* Ga2AlN3 (P63mc, #186): DFT (LDA) volume of the unit cell (Z = 2) 129.4 Å³, volume per atom 10.78 Å³
* AcSbTe3S (P4/nmm, #129): r2SCAN+rVV10 cell volume V 360.0 Å³, number of formula units Z 2
* Ho2RuPt (Immm, #71): DFT (r2SCAN) cell volume V 473.8 Å³, number of formula units Z 6
* Sr2MnO2Cl2 (I4/mmm, #139): r2SCAN+rVV10 cell volume V (Z = 2) 256.5 Å³
* Sn4SSe3 (P4/mmm, #123): DFT-PBEsol unit-cell volume 204.6 Å³, number of formula units Z 1
* WHfS4 (Cmm2, #35): rev-vdW-DF2 unit cell volume (12 atoms) 238.2 Å³, volume per atom 19.85 Å³
* Ba2Au4InSi3 (P-4m2, #115): HISS cell volume V 222.0 Å³, number of atoms in the cell 10
* Cd2Hg3S2Te3 (Cm, #8): DFT (r2SCAN) unit cell volume 627.6 Å³, number of formula units Z 2, volume per atom 31.38 Å³
* Ga2SSe2 (Cm): hybrid DFT (HSE06) unit cell volume 243.2 Å³, number of formula units Z 2, volume per atom 24.32 Å³
* SbNS2Cl8 (P21/c, #14): r2SCAN+rVV10 volume of the conventional unit cell 1252 Å³, number of atoms in the cell 48
* ZrSn2SiO8 (Cmm2): DFT-PBEsol cell volume (Z = 2) 268.4 Å³
* Cs2NiI6 (P-3m1, #164): r2SCAN+rVV10 unit cell volume (Z = 1) 355.0 Å³
* MgLu3O (Pm-3m, #221): PET-OMAD-S (machine-learned potential) volume of the unit cell 100.2 Å³, number of formula units Z 1, volume per atom 20.05 Å³
* CsCl-type LiAg: DFT (r2SCAN) cell volume V 31.09 Å³, number of formula units Z 1, volume per atom 15.55 Å³
* Ba2YCu3O7 (Pmmm): DFT (r2SCAN) unit cell volume (13 atoms) 172.0 Å³
* ZnMnAsO6 (P-31c, #163): r2SCAN+U cell volume V (18 atoms) 177.8 Å³, volume per atom 9.880 Å³
* HfGe (Cmcm, #63): MACE-MPA-0 (machine-learned potential) cell volume V (8 atoms) 147.2 Å³
* Li2HfO3 (C2/c, #15): r2SCAN0 volume of the conventional unit cell (24 atoms) 235.7 Å³
* GaAlAsSb (P3m1): DFT-PBE unit cell volume 106.7 Å³, number of formula units Z 1, volume per atom 26.68 Å³
* MnSiTe3 (R-3, #148): DFT (r2SCAN) unit cell volume (hexagonal axes, Z = 6) 887.4 Å³
* Fr2CuAgSO3 (Cm, #8): PET-MAD-S 1.6 (machine-learned potential) volume of the unit cell 444.1 Å³, number of atoms in the cell 16
* Sn4S3Se (Cmmm, #65): PET-OMat-S (machine-learned potential) volume of the unit cell 410.9 Å³, number of atoms in the cell 16
* NbMoSi3C5 (Cm, #8): DFT (r2SCAN) volume of the unit cell 232.9 Å³, number of formula units Z 2, volume per atom 11.64 Å³
* Fe2CoSn (F-43m, #216): DFT (r2SCAN) volume of the conventional unit cell 214.1 Å³, number of atoms in the cell 16